orthorhombic Ta₂W₂CN₃ (space group Imm2) by r2SCAN => cell volume 169.6 Å³, number of formula units Z 2